Calculated properties

Task: estimate the HSE06 result for antiferroelectric orthorhombic PbHfO₃.
Answer: elastic constant C33 255 GPa, elastic constant C44 78.0 GPa and elastic constant C66 83.8 GPa

Task: estimate the PBE0 result for Be_In in cubic In₂O₃ (remark: the host may rearrange around Be_In(+1)).
Answer: transition level above valence band (+1/0) 1.23 eV

Task: estimate the HSE06 result for V_Ti in Lu₂Ti₄O₁₁ (C2/c) (at (0.03, 0.48, 0.4), Wyckoff 8f).
Answer: transition level above valence band (-2/-4) 2.26 eV and transition level below conduction band (-2/-4) 2.55 eV

Q: What does r2SCAN give for Co₁₀AlB₃ (Fm3̄m)?
A: The magnetic moment is 0.90 μB/atom.

Task: estimate the r2SCAN result for L21 Fe₂TiAl.
Answer: volume 12.4 Å³/atom

Task: estimate the r2SCAN result for B2 YIn.
Answer: mean Bader basin volume (Y) 18.6 Å³ and mean Bader basin volume (In) 34.3 Å³

Task: estimate the r2SCAN result for Ta₂TiMoSi₄ (Pmm2) (uniaxial [010] strain of -1%).
Answer: volume 15.3 Å³/atom

Task: estimate the r2SCAN result for LuBiO₃ (R3̄).
Answer: electronic permittivity 5.06, ionic permittivity 23.0, refractive index 2.25, birefringence 0.060, reflectance below the gap 0.148 and electronic polarisability 10.2 Å³ per formula unit